Computed values

spinel Cr2MnS4 by r²SCAN → magnetic transition temperature (MFA) 147 K, Θ_CW 37 K [experimental value: Curie-Weiss temperature -10 K (fit above 300 K)]
GeSc6Sn2 (#189) by r²SCAN → magnetic transition temperature (MFA) 1080 K, Θ_CW 1070 K, spin-wave bandwidth 938 meV